Computed values

- (100) Si2BP surface in I-42d: r2SCAN+rVV10 surface energy 1.9 J/m²
- (001) CdZnS2 surface in P-4m2: r²SCAN surface energy 0.7 J/m²
- HfTiMnIr in F-43m: r²SCAN interband ε2 (0.5 eV) 31, interband ε2 (0.75 eV) 18, interband ε2 (1 eV) 19, interband ε2 (1.25 eV) 23, interband ε2 (1.5 eV) 26, interband ε2 (2 eV) 31
- CsCr5Se8 in C2/m: r²SCAN (remark: may be too low, without LO-TO splitting) highest phonon frequency 293 cm-1
- Li2CoF5 in C2/c: r2SCAN+U energy above hull 4 meV/atom, density 3.42 g/cm³
- SrMgPd5P2 in P4/mmm: r²SCAN nearest neighbours (P–P) 2.28 Å, nearest neighbours (Pd–P) 2.42 Å, nearest neighbours (Mg–Pd) 2.79 Å, nearest neighbours (Pd–Pd) 2.79 Å, nearest neighbours (Sr–Pd) 3.16 Å
- BaSrSc2Te6 in Cm: PBEsol lowest optical phonon at the zone centre (negative if imaginary) 37.14 cm⁻¹
- warwickite MgGaO(BO3): r²SCAN field gradient Vzz (Mg) 0.70 ×10²¹ V/m², field gradient's asymmetry (Mg) 0.77, quadrupole coupling size (Mg) 3.38 MHz, highest NQR line (Mg) 0.928 MHz, field gradient Vzz (Ga) 4.86 ×10²¹ V/m², field gradient's asymmetry (Ga) 0.41
- non-crystalline arsenic-antimony-tellurium-sulfur (10 at.% As, 53 at.% Sb, 30 at.% Te and 7 at.% S): r2SCAN with HSE06's shift (remark: a learned potential made the glass) refractive index at 1550 nm 5.374
- beta-BeO, hole transport: PBEsol on HSE06 bands + SOC (remark: The power factor isn't converged with the carriers' mesh of wavevectors) drift mobility at 300 K 88 cm²/(V s), weighted mobility at 300 K 600 cm²/(V s), diffusion coefficient at 300 K 2.3 cm²/s, momentum relaxation time at 300 K 84 fs, acoustic branches share of resistance to nearest 5 percent 10, conductivity mass at 300 K 1.7 m_e
- AgCuHgGeS4 in I-4, electrons: HSE06 + SOC Seebeck coefficient at 900 K (doping 1e+18 per cm³) -400 μV/K, Seebeck coefficient at 900 K (doping 1e+19 per cm³) -215 μV/K, Seebeck coefficient at 900 K (doping 1e+20 per cm³) -87 μV/K
- NdPdP in P6_3/mmc: r²SCAN permittivity at 633 nm (ε1) 4.8, permittivity at 633 nm (ε2) 19
- P-4m2 CdZnTe2(100) [zincblende (110)] on P-6c2 BaTiSi3O9(0001): r2SCAN+rVV10 work of separation 0.814 J/m², shortest distance across 1.86 Å, interface dipole -0.264 eV
- W4Nb3Mo in Cm, +1.5% biaxial strain in the (001) plane, other dimensions held: PBEsol lowest optical phonon at the zone centre (negative if imaginary) 138.5 cm⁻¹
- Nb5Ag in Cmmm: HSE06 volume 18 Å³ per atom
- CaCrO(AsO4) in C2/c: r2SCAN+U distance to the next valence band of its spin 0.00 eV